Computed values

Task: estimate the PBEsol result for Hg2MgSeTe2 [P3m1].
Answer: GH 13.12 GPa, polycrystalline Young's modulus (Hill) 35.63 GPa, elastic constant C11 65.88 GPa, elastic constant C12 35.43 GPa, elastic constant C13 27.62 GPa and elastic constant C33 63.09 GPa

Q: What does PET-OMat-S (machine-learned potential) give for SrAsH [P21/m]?
A: The GH is 18.90 GPa, the polycrystalline Young's modulus (Hill) is 47.52 GPa, the νH is 0.257, the aggregate compressional wave velocity VP is 3.796 km/s, the transverse acoustic velocity vT in polycrystalline form is 2.171 km/s and the elastic-constant Debye temperature TD is 254.1 K.

Q: What does r²SCAN give for Sr2ZrTiN4 [P4mm]?
A: The GH is 52.29 GPa, the polycrystalline Young's modulus (Hill) is 137.3 GPa, the elastic constant C11 is 174.7 GPa, the elastic constant C12 is 137.0 GPa and the elastic constant C13 is 77.62 GPa.

Task: estimate the SevenNet-0 (machine-learned potential) result for Cs3NiO2 [P42/mnm].
Answer: GH 9.71 GPa, polycrystalline Young's modulus (Hill) 24.62 GPa, elastic constant C11 43.30 GPa, elastic constant C12 14.36 GPa, elastic constant C13 11.44 GPa and elastic constant C33 16.68 GPa

Task: estimate the r²SCAN result for Ca2AuP [R3m].
Answer: GH 19.27 GPa, polycrystalline Young's modulus (Hill) 49.88 GPa, elastic constant C11 73.05 GPa, elastic constant C12 29.79 GPa and elastic constant C13 24.59 GPa

Q: What does PBEsol give for SrFe2O6 [P-31m] (remark: not the ground state)?
A: The GH is 47.67 GPa, the polycrystalline Young's modulus (Hill) is 125.5 GPa, the elastic constant C11 is 217.5 GPa, the elastic constant C12 is 97.61 GPa, the elastic constant C13 is 71.58 GPa and the elastic constant C33 is 140.2 GPa.

Q: What does PET-OMat-S (machine-learned potential) give for CdHg4Se4Te [Imm2]?
A: The GH is 14.28 GPa, the polycrystalline Young's modulus (Hill) is 38.25 GPa, the νH is 0.339, the aggregate compressional wave velocity VP is 2.879 km/s, the transverse acoustic velocity vT in polycrystalline form is 1.421 km/s and the elastic-constant Debye temperature TD is 149.8 K.

Q: What does PBEsol give for Cd4HgZnS6 [P3m1]?
A: The GH is 18.32 GPa, the polycrystalline Young's modulus (Hill) is 50.12 GPa, the elastic constant C11 is 86.22 GPa, the elastic constant C12 is 51.79 GPa and the elastic constant C13 is 46.83 GPa.

Task: estimate the PET-OMAD-S (machine-learned potential) result for K2MgPbTe4 [I-42m].
Answer: GH 8.51 GPa, polycrystalline Young's modulus (Hill) 21.89 GPa, elastic constant C11 27.93 GPa, elastic constant C12 12.00 GPa, elastic constant C13 8.57 GPa and elastic constant C33 39.91 GPa

Q: What does PET-MAD-S 1.6 (machine-learned potential) give for Cd2Zn2STe2Se [Pm]?
A: The GH is 19.62 GPa, the polycrystalline Young's modulus (Hill) is 51.89 GPa, the frequency of the highest optical mode at Γ in the computed cell is 264.3 cm⁻¹, the E_mix (ref. Cd2Zn2STe3 and Cd2Zn2SSe3, both Amm2) is 15.86 meV atom⁻¹, the νH is 0.322 and the aggregate compressional wave velocity VP is 3.719 km/s.

Task: estimate the PET-OMAD-S (machine-learned potential) result for LaY2InN [P4/mmm].
Answer: GH 47.31 GPa, polycrystalline Young's modulus (Hill) 118.3 GPa, frequency of the highest optical mode at Γ in the computed cell 332.4 cm⁻¹, νH 0.250, aggregate compressional wave velocity VP 4.727 km/s and transverse acoustic velocity vT in polycrystalline form 2.729 km/s

Q: What does PBEsol give for MgMn3STe3 [Amm2] (remark: not the ground state)?
A: The GH is 12.29 GPa, the polycrystalline Young's modulus (Hill) is 33.78 GPa, the largest single-site spin moment (m_max) is 4.376 Bohr magnetons, the νH is 0.374, the aggregate compressional wave velocity VP is 3.725 km/s and the transverse acoustic velocity vT in polycrystalline form is 1.669 km/s.

Task: estimate the PET-OMat-S (machine-learned potential) result for In3B2Sb5 [I-4m2].
Answer: GH 23.28 GPa, polycrystalline Young's modulus (Hill) 60.83 GPa, elastic constant C11 82.78 GPa, elastic constant C12 30.38 GPa, elastic constant C13 41.63 GPa and elastic constant C33 78.56 GPa

Task: estimate the PET-OMat-S (machine-learned potential) result for BaCo2Ga5 [Immm].
Answer: GH 34.26 GPa, polycrystalline Young's modulus (Hill) 83.59 GPa, νH 0.220, aggregate compressional wave velocity VP 3.821 km/s, transverse acoustic velocity vT in polycrystalline form 2.290 km/s and elastic-constant Debye temperature TD 281.8 K

Task: estimate the r²SCAN result for KTlCl2 [R-3m].
Answer: GH 8.61 GPa, polycrystalline Young's modulus (Hill) 22.70 GPa, elastic constant C11 31.40 GPa, elastic constant C12 12.22 GPa and elastic constant C13 18.08 GPa

Q: What does PET-OMat-S (machine-learned potential) give for Fe6NO [R-3]?
A: The GH is 29.57 GPa, the polycrystalline Young's modulus (Hill) is 78.35 GPa, the elastic constant C11 is 127.8 GPa, the elastic constant C12 is 77.20 GPa, the elastic constant C13 is 39.34 GPa and the elastic constant C33 is 113.2 GPa.

Q: What does PET-MAD-S 1.6 (machine-learned potential) give for MgTiCu4 [F-43m]?
A: The GH is 54.85 GPa, the polycrystalline Young's modulus (Hill) is 142.7 GPa, the elastic constant C11 is 168.7 GPa, the elastic constant C12 is 95.09 GPa, the elastic constant C44 is 71.64 GPa and the νH is 0.301.

Task: estimate the PET-OMAD-S (machine-learned potential) result for Sc5HfN6 [C2/m].
Answer: GH 173.0 GPa, polycrystalline Young's modulus (Hill) 402.7 GPa, νH 0.164, aggregate compressional wave velocity VP 8.432 km/s, transverse acoustic velocity vT in polycrystalline form 5.347 km/s and elastic-constant Debye temperature TD 783.9 K

Task: estimate the PBEsol result for BaCa3Pd [I4mm].
Answer: GH 11.00 GPa, polycrystalline Young's modulus (Hill) 27.72 GPa, elastic constant C11 43.86 GPa, elastic constant C12 13.63 GPa, elastic constant C13 9.92 GPa and elastic constant C33 25.69 GPa

Q: What does SevenNet-l3i5 (machine-learned potential) give for KGaSiS4 [C2]?
A: The GH is 8.19 GPa, the polycrystalline Young's modulus (Hill) is 22.04 GPa, the frequency of the highest optical mode at Γ in the computed cell is 519.4 cm⁻¹, the relative energy vs. the I-4 ordering with 100% heteroatomic pairs is 20.11 meV atom⁻¹, the νH is 0.345 and the aggregate compressional wave velocity VP is 3.844 km/s.

Q: What does BEEF-vdW give for ordered Mg0.75Cd0.25O [Cmmm]?
A: The GH is 85.20 GPa, the polycrystalline Young's modulus (Hill) is 212.3 GPa, the νH is 0.246, the aggregate compressional wave velocity VP is 7.280 km/s and the transverse acoustic velocity vT in polycrystalline form is 4.225 km/s.

Q: What does PBEsol give for ScInS2 [P63/mmc]?
A: The GH is 33.37 GPa, the polycrystalline Young's modulus (Hill) is 83.14 GPa, the E − E(R3m) is -14.76 meV atom⁻¹, the νH is 0.246 and the aggregate compressional wave velocity VP is 4.775 km/s.

Q: What does PET-MAD-S 1.6 (machine-learned potential) give for La3As2S [P-3m1]?
A: The GH is 41.48 GPa, the polycrystalline Young's modulus (Hill) is 102.3 GPa, the elastic constant C11 is 116.4 GPa, the elastic constant C12 is 31.14 GPa, the elastic constant C13 is 44.71 GPa and the elastic constant C33 is 100.2 GPa.

Task: estimate the PET-OMat-S (machine-learned potential) result for Ni2CuGa [I4/mmm].
Answer: GH 69.41 GPa, polycrystalline Young's modulus (Hill) 182.9 GPa, elastic constant C11 240.8 GPa, elastic constant C12 116.6 GPa, elastic constant C13 145.8 GPa and elastic constant C33 207.0 GPa